DFT results

r2SCAN+rVV10+SOC gives Hf2TiTe6 (P-3m1) a unit-cell volume (Z = 1) of 265.5 Å³. DFT-PBEsol gives Al2In3As2Sb3 (R3m) a cell volume V (hexagonal axes) of 892.4 Å³ and a number of formula units Z of 3. DFT (LDA) predicts that AgCaSI (R-3m) has a unit cell volume (hexagonal axes) of 614.6 Å³ and a number of atoms in the cell of 24. DFT-PBEsol predicts that MoWTiTa (P4mm) has a cell volume V (Z = 1) of 63.80 Å³ and a volume per atom of 15.95 Å³. DFT-r2SCAN predicts that ZnNa2PCl (P63/mmc) has a volume of the unit cell of 209.4 Å³ and a number of atoms in the cell of 10. DFT-r2SCAN gives Cd3MgO4 (P-4m2) a unit cell volume (8 atoms) of 121.5 Å³. DFT-PBE predicts that cubic CdSe (F-43m) has a unit cell volume of 238.5 Å³ and a number of formula units Z of 4. rSCAN gives Al2PdLi (Fm-3m) a volume of the conventional unit cell of 222.5 Å³ and a number of atoms in the cell of 16. TPSS gives Zr2CuZn (P4/mmm) a cell volume V (Z = 1) of 70.15 Å³. SG4 predicts that Al3Cu2CoZrSc2 (Amm2) has a unit-cell volume of 289.4 Å³ and a number of formula units Z of 2. r2SCAN+rVV10 predicts that InBi3Te6 (P2/m) has a volume of the unit cell (80 atoms) of 2822 Å³. r2SCAN+rVV10 predicts that AgNaCsI3 (P21/m) has a conventional cell volume (Z = 2) of 476.5 Å³.